orthorhombic In2Bi [Cmcm] by r²SCAN+rVV10 -> electron occupation of the 5s subshell per indium atom 1.3, occupied In 5s band center relative to the Fermi level -4.88 eV, electron occupation of the 5p subshell per indium atom 1.7, electron occupation of the 6s subshell per bismuth atom 1.7, occupied Bi 6s band center relative to the Fermi level -10.73 eV, electron occupation of the 6p subshell per bismuth atom 3.1
monoclinic calcium pyrovanadate [C2/m], molybdenum at the vanadium position (Mo_{V}) by r²SCAN with HSE06 band edges -> PL band width W(300 K) for hole capture by the 0 state 0.56 eV
In0.5625Ga0.4375As0.8125Sb0.1875/Al0.625Ga0.375As0.75Sb0.25 heterojunction, coherently strained to (001)-oriented InP by HSE06 + SOC -> conduction band offset Ec(Al0.625Ga0.375As0.75Sb0.25) − Ec(In0.5625Ga0.4375As0.8125Sb0.1875) 0.844 eV, valence band offset Ev(In0.5625Ga0.4375As0.8125Sb0.1875) − Ev(Al0.625Ga0.375As0.75Sb0.25) 0.218 eV, calculated band gap of In0.5625Ga0.4375As0.8125Sb0.1875 0.407 eV, calculated band gap of Al0.625Ga0.375As0.75Sb0.25 1.469 eV
tetragonal Ba5Au2O8 [I4/mmm] by r2SCAN -> one-dimensional rms displacement of Ba atoms at 298 K 0.102 angstrom, one-dimensional rms displacement of Au atoms at 298 K 0.075 angstrom, one-dimensional rms displacement of O atoms at 298 K 0.096 angstrom